r2SCAN predicts that CaEu2IrO6 in #14 has a density of states at the Fermi level with spin-orbit coupling of 0.82 per eV per atom.
r2SCAN gives Rh2Ir3 in #139 a density of states at the Fermi level with spin-orbit coupling of 1.11 per eV per atom and a cohesive energy per atom with spin-orbit coupling (SOC) of 5.96 eV/atom.
r2SCAN predicts that CuAu4Sn in #47 has a density of states at the Fermi level with spin-orbit coupling of 0.29 per eV per atom.
r2SCAN predicts that Ca3In2Sn in #65 has a density of states at the Fermi level with spin-orbit coupling of 0.27 per eV per atom.